First-principles data

crystal & symmetry & theory & result \\
\hline
WTaNb & Imma & GGA-PBEsol & unit-cell volume 213.7 Å³; number of atoms in the cell 12 \\
LuClAt$_2$ & R3m & HSE06+D3 & unit-cell volume (hexagonal axes, 12 atoms) 432.0 Å³ \\
InCdAgSe$_3$ & Cm & r²SCAN+rVV10 & unit-cell volume (Z = 2) 335.4 Å³; volume per atom 27.95 Å³ \\
GaLiSe$_2$ & P3m1 & GGA-PBEsol & unit-cell volume 91.62 Å³; number of formula units Z 1 \\
Pt & Fm-3m & r²SCAN & unit-cell volume 61.32 Å³; number of atoms in the cell 4 \\
NbTaSrBa$_3$O$_9$ & P3m1 & MACE-MPA-0+D3(BJ) (machine-learned potential) & unit-cell volume (15 atoms) 237.6 Å³ \\
LuCuSe$_2$ & P3m1 & OFR2 & unit-cell volume 101.6 Å³; number of formula units Z 1 \\
Al$_2$Pt$_2$Ir & P-3m1 & vdW-DF3-opt1 & unit-cell volume (Z = 1) 76.17 Å³ \\